DFT (r2SCAN) run on IrLuPtSi2 [P4/nmm] finished: elastic shear modulus = 74 GPa, Young's modulus (Y) = 197 GPa
DFT (r2SCAN) run on HfVRh6 [P4/mmm] finished: mean Bader charge on hafnium atoms = 1.77 e, mean Bader charge on vanadium atoms = 1.30 e, mean Bader charge on rhodium atoms = -0.51 e